## AgCuInGaTe4(110) surface in I-4, No. 82, Te termination above AgGa, from the bulk band edges
hybrid DFT (HSE06) results
VBM depth below vacuum: 5.28 eV